DFT results

monoclinic BaFe2F8 [#5]
functional: r2SCAN+U and HSE06
ε_inf: 2.46
ionic dielectric constant ε_ion: 6.55
RI: 1.57
optical anisotropy Δn: 0.030
normal-incidence reflectivity from ε∞: 0.049
electronic polarizability: 12.0 Å³ per formula unit

cubic C3H3MnNaO6 [#198]
functional: DFT-HSE06
ε_inf: 2.11
RI: 1.45
optical anisotropy Δn: 0.000
normal-incidence reflectivity from ε∞: 0.034
electronic polarizability: 12.0 Å³ per formula unit

hexagonal YMnO3 [#185]
functional: DFT-HSE06
ε_inf: 4.49
RI: 2.12
optical anisotropy Δn: 0.088
normal-incidence reflectivity from ε∞: 0.129
electronic polarizability: 7.99 Å³ per formula unit
observed: refractive index 4 (hexagonal, far infrared, 15 to 50 cm-1, far-infrared transmission)

tetragonal Pb4ZrTi3O12 [#107]
functional: DFT-r2SCAN
ε_inf: 5.93
ionic dielectric constant ε_ion: 66.7
RI: 2.43
optical anisotropy Δn: 0.067
normal-incidence reflectivity from ε∞: 0.174
electronic polarizability: 39.8 Å³ per formula unit